1. MoAgCl6 (molybdenum silver chloride) [No. 148], -1% uniaxial strain along [1-100]: PBEsol+DMFT electronic heat capacity coefficient 40.144 mJ/(mol K²)
2. CaLa2InN (calcium lanthanum indium nitride) [No. 123]: r2SCAN+rVV10 convex hull distance ΔE_hull 0.0 meV atom⁻¹, energy of cohesion 4.65 eV atom⁻¹, Fermi-level density of states 0.29 per eV per atom, unrenormalized Sommerfeld coefficient γ_0 3.45 mJ/(mol K²), crystallographic density D_x 5.75 g/cm^3
3. NiCuTe (nickel copper telluride) [No. 216], at 15 GPa: PBEsol+DMFT electronic heat capacity coefficient 3.462 mJ/(mol K²)
4. SnIrS4 (tin iridium sulfide) [No. 12]: PET-MAD, harmonic, on a structure that the potential relaxed and DFT didn't MLIP ratio of the top to the bottom of the first phonon gap (1 if gapless) 1.02, zero-point vibrational energy (ZPVE) from a machine-learning interatomic potential 39.9 meV atom⁻¹, harmonic lattice entropy at 298 K from ML force field phonons 171.6 J/(mol K)
5. CoRh3Bi4P4 (cobalt rhodium bismuth phosphide) [No. 1]: PBEsol+DMFT electronic heat capacity coefficient 4.09 mJ/(mol K²)
6. CsTcBr6 (cesium technetium bromide) [No. 166], on the lattice of CsTcCl6: PBEsol+DMFT electronic heat capacity coefficient 43.256 mJ/(mol K²)
7. Pd3PtGa intermetallic [No. 62]: r²SCAN convex hull distance ΔE_hull 31 meV atom⁻¹, energy of cohesion 4.54 eV atom⁻¹, Fermi-level density of states 0.77 per eV per atom, unrenormalized Sommerfeld coefficient γ_0 9.05 mJ/(mol K²), crystallographic density D_x 13.06 g/cm^3, E_form (SOC) -0.372 eV atom⁻¹
8. LaHfBi3 intermetallic [No. 57]: r2SCAN+rVV10 convex hull distance ΔE_hull 23 meV atom⁻¹, energy of cohesion 4.37 eV atom⁻¹, Fermi-level density of states 0.40 per eV per atom, unrenormalized Sommerfeld coefficient γ_0 4.70 mJ/(mol K²), crystallographic density D_x 10.42 g/cm^3, E_form (SOC) -0.649 eV atom⁻¹